Calculated properties

AuTlP [C2/m] / r2SCAN+rVV10 / net magnetic moment 0.00 μB/formula unit